r2SCAN meta-GGA run on tetragonal Ca2Rh5GaB2 (P4/mbm) finished: NN Rh–B separation = 2.19 Å, NN Rh–Ga separation = 2.67 Å, NN Ca–B separation = 2.72 Å
HSE06 hybrid DFT run on rhombohedral ordered Si0.5Ge0.5 (R-3m), -0.75% biaxial strain in the (0001) plane finished: computed bandgap energy = 0.92 eV; vs experimental value: Si0.5Ge0.5 (alloy, amorphous): optical gap = 1.45 eV (film, hydrogenated a-Si,Ge:H, about 50 at.% Ge, glow discharge, Tauc plot)
r2SCAN with HSE06 band edges run on BaAlNbO5 (C2/c), Nb on Al's site (remark: further charges may be stable) finished: double donor level (2+/1+) above E_v = 3.71 eV, double donor level (2+/1+) below E_c = 0.77 eV
PET-MAD-S 1.6+D3(BJ) (machine-learned potential) run on monoclinic ordered In1.5Ga1.5NAs2 (Cm), neutral As monovacancy (site 1 of 3), 36-atom cell, from the pure elements finished: E_form = 2.31 eV
r2SCAN meta-GGA run on tetragonal LaCoRhGe2 (I-4m2) finished: electron occupation of the 5d subshell per lanthanum atom = 2.1, occupied La 5d band center relative to the Fermi level = -2.67 eV, electron occupation of the 4f subshell per lanthanum atom = 0.2, occupied La 4f band center relative to the Fermi level = -1.92 eV, electron occupation of the 3d subshell per cobalt atom = 7.8, occupied Co 3d band center relative to the Fermi level = -1.96 eV
r2SCAN meta-GGA run on cubic Hf3Al2N (P4132) finished: hafnium 5d density of states at the Fermi energy per eV per hafnium atom = 0.91, aluminum 3p density of states at the Fermi energy per eV per aluminum atom = 0.18, nitrogen 2p density of states at the Fermi energy per eV per nitrogen atom = 0.096
r2SCAN+rVV10 run on rhombohedral Rb3Sc3US8 (R-3m) finished: NN Sc–S separation = 2.61 Å, NN U–S separation = 2.70 Å, NN Rb–S separation = 3.29 Å
r2SCAN+rVV10 shifted to the HSE06 gap run on C17H20ClN (P21) finished: zero-frequency electronic refractive index = 1.70, optical permittivity ε_opt = 2.88, n(589 nm) = 1.73, static electronic birefringence = 0.099, birefringence at 589 nm = 0.110, Abbe number V_d = 31
r2SCAN+U+rVV10 run on FeSn2F6 (P-1) finished: C45 = -0.2 GPa, C46 = -1.6 GPa, C56 = 1.1 GPa
r2SCAN meta-GGA run on trigonal MgPtIrO6 (P-31c) finished: dE_g/dP = -11.4 meV/GPa, computed dE_g/d ln V = 1.40 eV, computed rate of change of the minimum vertical gap with the natural logarithm of volume = 1.33 eV, logarithmic volume derivative of the magnetic moment = 0.41, inverse volume compressibility = 123 GPa
DFT-LDA run on VHf2WC4 (Pmmm) finished: average DOS within approximately ±0.2 eV of the Fermi level = 0.429 states/eV per atom
TASK run on trigonal KZnCoH6 (P312), at 10 GPa finished: electron effective mass m* = 1.19 m₀
r2SCAN meta-GGA run on ErCuS2 (Pnma), at 300 K finished: phonon frequency at which cumulative κ_lat reaches 50% of the total = 37 cm^-1, phonon frequency at which cumulative κ_lat reaches 90% of the total = 95 cm^-1
r2SCAN meta-GGA run on tetragonal Ni6IrPt (P4/mmm) finished: spontaneous magnetization = 0.77 T, spin polarization at the Fermi level = -68 %
r2SCAN meta-GGA run on triclinic Ca2WN3 (P-1) finished: bulk modulus K = 92 GPa
r2SCAN+rVV10 run on CuIn2AsSe2 (I-4m2) finished: copper 3d density of states at the Fermi energy per eV per copper atom = 0.010, indium 5s density of states at the Fermi energy per eV per indium atom = 0.00, indium 5p density of states at the Fermi energy per eV per indium atom = 0.00, arsenic 4s density of states at the Fermi energy per eV per arsenic atom = 0.00, arsenic 4p density of states at the Fermi energy per eV per arsenic atom = 0.003, selenium 4p density of states at the Fermi energy per eV per selenium atom = 0.005
r2SCAN meta-GGA run on orthorhombic AgAu2Zn (Immm) finished: N(E_F) including spin-orbit coupling = 0.30 per eV per atom
r2SCAN meta-GGA run on hexagonal KIrS2 (P63/mmc) finished: elastic-constant Debye temperature T_D = 320.6 K
r2SCAN meta-GGA run on rhombohedral Sr3AgPtO6 (R-3c) finished: principal EFG component V_zz at the O site = 9.86 ×10²¹ V/m², O-site field-gradient asymmetry parameter = 0.55, magnitude of the O quadrupole coupling constant = 6.10 MHz, highest O NQR frequency = 1.74 MHz
r2SCAN meta-GGA run on tetragonal HoRh2Ge2(101) surface (I4/mmm), terminated by half a plane of Ho, with Rh beneath finished: mean tensile surface stress (τ_11 + τ_22)/2 = 0.1 N/m
r2SCAN meta-GGA run on V2Se3 (C2/c) finished: bulk resistivity times mean free path along the axis where the product is largest = 167 ×10⁻¹⁶ Ω m², spin polarization of the current = 100 %
r2SCAN meta-GGA run on rhombohedral Cu3Zn3In (R-3m) finished: density = 7.99 g/cm³, energy above the lowest-energy combination of other phases = 123 meV per atom, cohesive energy = 2.63 eV per atom, density of states at the Fermi energy = 0.27 per eV per atom
r2SCAN meta-GGA run on tetragonal Sr2MgCu2 (P4/mbm) finished: G-modulus = 12.4 GPa, Young's modulus E = 33.1 GPa, Poisson's coefficient ν = 0.33, density = 4.02 g/cm³, inverse volume compressibility = 32.4 GPa, Ranganathan–Ostoja-Starzewski anisotropy index = 5.6
BLYP run on cubic lanthanum hexaboride (LaB6) (Pm-3m) finished: bulk modulus K = 165 GPa; vs experimental value: bulk modulus = 163.2 GPa (single crystal, 300 K, from measured elastic constants, sound velocity)